First-principles data

According to r2SCAN, ordered Hf0.75Zr0.25S2 (space group R-3m) has a r2SCAN gap without the coupling of 1.21 eV.